DFT results

rhombohedral YSc3O6 in R-3 by DFT-r2SCAN => conventional cell volume (hexagonal axes) 397.1 Å³, number of formula units Z 3
tetragonal La2GaAlO6 in P4/mmm by MACE-MPA-0 (machine-learned potential) => conventional cell volume 115.4 Å³, number of formula units Z 1
tetragonal SnSi3 in P-4m2 by AM05 => conventional cell volume 94.30 Å³, number of formula units Z 1
tetragonal Sr3CaS4 in P4/mmm by DFT-r2SCAN => conventional cell volume 212.3 Å³, number of formula units Z 1
Mo2Cu in I4/mmm by r²SCAN-L => conventional cell volume 88.47 Å³, number of formula units Z 2
TaVC2 in P4/mmm by PET-OMat-S (machine-learned potential) => conventional cell volume (4 atoms) 41.19 Å³
hexagonal Ti2Al in P-62m by EAM (force field) => conventional cell volume (Z = 2) 106.1 Å³, volume per atom 17.69 Å³
YSn2N3 in I4/mmm by rev-vdW-DF2 => conventional cell volume 173.7 Å³, number of atoms in the cell 12, volume per atom 14.47 Å³